Computed values

crystal; symmetry; theory; remark; result
GaPO4; #82; PBEsol; -; "unit cell volume (12 atoms) 180.8 Å³; volume per atom 15.07 Å³"
langasite-type Ca3Al3Si2TaO14; -; r²SCAN; -; unit cell volume (23 atoms) 274.5 Å³
ordered SnSb0.5As0.5; #166; PBEsol; -; "unit cell volume (hexagonal axes) 308.6 Å³; number of atoms in the cell 12"
Cs4PdNiBi4; #12; WC; -; "unit cell volume 763.6 Å³; number of atoms in the cell 20"
ScMnB4; #55; r²SCAN; -; "unit cell volume 211.0 Å³; number of formula units Z 4"
MnCoSn2O6; #146; PBE; not the ground state; unit cell volume (hexagonal axes, Z = 3) 358.1 Å³
KI2O5F; #7; r2SCAN+rVV10; -; "unit cell volume 316.8 Å³; number of formula units Z 2"
La3SbTe2; C2/c; r2SCAN+rVV10; -; "unit cell volume 818.4 Å³; number of formula units Z 4"
Sr2ScNbO6; #123; SevenNet-0 (machine-learned potential); -; unit cell volume (Z = 1) 137.8 Å³
La6Bi3PS2; #12; PBEsol; -; "unit cell volume 718.9 Å³; number of formula units Z 2"
C16H10HgN4S4; #5; r2SCAN+D3(BJ); -; unit cell volume (Z = 2) 860.3 Å³
SrCaZn2Cl8; #82; optB88-vdW; -; "unit cell volume 589.1 Å³; number of atoms in the cell 24; volume per atom 24.55 Å³"
RhAs2; Pa-3; PBE; -; unit cell volume (12 atoms) 215.3 Å³
Mg2ZrO4; #227; PBE; -; "unit cell volume (56 atoms) 659.6 Å³; volume per atom 11.78 Å³"
InN; #136; r2SCAN+D3(BJ); -; "unit cell volume (8 atoms) 129.6 Å³; volume per atom 16.21 Å³"
InBr; #63; r2SCAN+D4; -; unit cell volume (Z = 4) 253.7 Å³
Ta4B3P; #166; PET-MAD-S 1.6 (machine-learned potential); -; "unit cell volume (hexagonal axes) 314.6 Å³; number of formula units Z 3"
AgZnTaO4; #82; HSE06; -; unit cell volume (14 atoms) 238.5 Å³
Fe3NiAsP; Pmn21; MACE-MPA-0 (machine-learned potential); -; unit cell volume (Z = 2) 141.2 Å³
Sr2YScAg4Zn2; #21; PBEsol; -; unit cell volume (20 atoms) 473.1 Å³
SrNb2Pt2; #139; vdW-DF3-opt2; -; unit cell volume (Z = 2) 214.0 Å³
A15 Mo3Si; #223; HSE06+D3; -; "unit cell volume 110.3 Å³; number of formula units Z 2"
AuIn2; Fm-3m; PBE; -; unit cell volume (Z = 4) 301.8 Å³
In2GaAlSe6; P-6m2; PET-MAD-S 1.6+D3(BJ) (machine-learned potential); -; "unit cell volume 241.9 Å³; number of atoms in the cell 10"